DFT results

1. ordered K₀.₅Na₀.₅CuSe (space group P3̄m1, no. 164): r²SCAN elastic tensor component C33 42.19 GPa, elastic tensor component C44 16.85 GPa, highest Γ-point phonon frequency of the simulation cell 194.3 1/cm, VRH Poisson's ratio 0.251, aggregate compressional wave velocity V_P 4.123 km s⁻¹, transverse acoustic velocity v_T in polycrystalline form 2.376 km s⁻¹
2. Y₂GeNbN₅ (space group Cmc2₁, no. 36): r2SCAN with spin–orbit coupling (remark: The undoped crystal's own electrons and holes change the coefficient by 10 μV/K or more up to 10¹⁸ per cm³ at 600 K and up to 10¹⁹ at 900 K, and the second set's often at heavier doping and lower temperature too. Those values, of which some even have their sign reversed, hang on the gap, and on giving electrons and holes the same relaxation time. r2SCAN usually makes a gap too narrow. HSE06 gives these bands a gap of 1.09 eV) Seebeck coefficient along c at zero doping and T = 300 K 246 μV/K, Seebeck coefficient along c at zero doping and T = 600 K 67 μV/K